First-principles data

Q: What does r²SCAN give for monoclinic Ga₂Cr₁₁S₁₆ (space group C2/m)?
A: The cell volume V (58 atoms) is 1039 Å³ and the volume per atom is 17.91 Å³.

Q: What does PET-MAD-S 1.6 (machine-learned potential) give for LiAgH3 (space group R3c)?
A: The cell volume V (hexagonal axes, 30 atoms) is 279.4 Å³ and the volume per atom is 9.313 Å³.

Q: What does r²SCAN give for orthorhombic MgZrGe (space group Pnma)?
A: The unit cell volume is 227.4 Å³ and the number of atoms in the cell is 12.

Q: What does r²SCAN give for Ag3ScGeO5 (space group Cm)?
A: The volume of the unit cell (40 atoms) is 521.6 Å³.

Task: estimate the PET-OMAD-S (machine-learned potential) result for monoclinic RuP₄.
Answer: unit cell volume 151.7 Å³ and number of atoms in the cell 10

Q: What does GGA-PBEsol give for orthorhombic NbMoCo₂Si₂ (space group Pmn2₁)?
A: The conventional cell volume is 152.8 Å³ and the number of atoms in the cell is 12.

Q: What does GGA-PBE give for orthorhombic Ag₂CuAl (space group Pmm2)?
A: The unit cell volume (8 atoms) is 125.4 Å³ and the volume per atom is 15.68 Å³.

Q: What does r2SCAN+rVV10 give for hexagonal Ta₂MoS₄Se₂ (space group P6̄m2)?
A: The unit cell volume is 184.5 Å³, the number of formula units Z is 1 and the volume per atom is 20.50 Å³.